compound  space group  functional  result
Sc₆NiSe₂  P6̄2m, hexagonal  DFT-r2SCAN  colour parameter L* 74; CIE a* 2; CIELAB b* 5; chroma in the CIE L*a*b* colour space 5
Hf₆ON₂  P3̄1m, trigonal  DFT-r2SCAN  D(E_F) with spin-orbit interaction 0.63 per eV per atom; E_coh with spin-orbit coupling 6.91 eV/atom
Fe2(SeO4)3  P21/c  r2SCAN+U  average volume per atom 13.5 Å³/atom
Cs₂LiCr₃F₁₂  R3̄m, rhombohedral  r2SCAN+U  local magnetic moment on Cr 2.37 Bohr magnetons